First-principles data

HfZr5N8 (R-3m) by DFT (r2SCAN) => volume of the conventional unit cell (hexagonal axes) 569.1 Å³, number of formula units Z 3
zinc-blende tantalum carbide by PET-OMat-S (machine-learned potential) => unit cell volume 113.0 Å³, number of atoms in the cell 8, volume per atom 14.13 Å³
Ruddlesden-Popper Sr3Mo2O7 by DFT (PBEsol) => unit cell volume (24 atoms) 317.7 Å³
SiSn (Cm) by SevenNet-0 (machine-learned potential) => cell volume V 547.7 Å³, number of formula units Z 10, volume per atom 27.38 Å³
YAsS (Pnma) by DFT (r2SCAN) => volume of the unit cell (Z = 4) 249.7 Å³
Rb3Li2SiAs3 (C2/m) by HSE06+D3 => unit cell volume (Z = 4) 876.2 Å³, volume per atom 24.34 Å³
Pr2Ir3Si5 (Ibam) by DFT (r2SCAN) => volume of the unit cell 692.0 Å³, number of formula units Z 4
2H-TaSe2 (P63/mmc) by rev-vdW-DF2 => unit cell volume 133.4 Å³, number of formula units Z 2